Computed values

Crystal  Symmetry  Functional  Result
Ni₇Si₄P₈  C2/m  DFT (PBE)  volume of the conventional unit cell (38 atoms) 517.9 Å³
Pd₂InSb  Pmn2₁  DFT (r2SCAN)  conventional cell volume (8 atoms) 156.1 Å³
CsHgInI₆  P312  r2SCAN+D4  cell volume V (Z = 1) 437.0 Å³
RuVO2F6  P21  r2SCAN+U  cell volume V (Z = 2) 256.4 Å³; volume per atom 12.82 Å³
ReCoIr₄  Amm2  DFT (r2SCAN)  cell volume V (Z = 2) 165.1 Å³
C₁₀H₁₈O₃  P1̄  r2SCAN+rVV10  volume of the unit cell (Z = 2) 474.9 Å³; volume per atom 7.660 Å³
LuZnBe(PO₄)F₄  I4̄m2  DFT (r2SCAN)  unit cell volume (24 atoms) 256.8 Å³
Mg₃HgO₂S₂  C2  DFT (r2SCAN)  cell volume V 280.1 Å³; number of formula units Z 2; volume per atom 17.51 Å³
MnScF₇  Imma  r2SCAN+U  cell volume V (Z = 4) 515.2 Å³
Ta₂MoSi₆  C222  r2SCAN+rVV10  conventional cell volume (18 atoms) 251.6 Å³
Mg3Zn3As4  P3m1  r2SCAN+rVV10  conventional cell volume 193.0 Å³; number of formula units Z 1; volume per atom 19.30 Å³
ScTiCo₄Al₂  P4/mmm  r2SCAN+rVV10  volume of the conventional unit cell 99.89 Å³; number of formula units Z 1; volume per atom 12.49 Å³
Y₃CoAl₃Si₂  P6̄2m  DFT (r2SCAN)  conventional cell volume 169.0 Å³; number of formula units Z 1
wurtzite CuI  -  DFT (PBE)  cell volume (4 atoms) 112.5 Å³; volume per atom 28.12 Å³
TlSrLaBr6  P-31c  r2SCAN+rVV10  unit cell volume 700.7 Å³; number of atoms in the cell 18
YSc3Ni8  P3m1  DFT (r2SCAN)  unit cell volume 166.4 Å³; number of atoms in the cell 12